Calculated properties

Cl4InK2Tl (space group P2/m) by PET-OMAD-S (machine-learned potential) => cell volume V (8 atoms) 247.9 Å³, volume per atom 30.99 Å³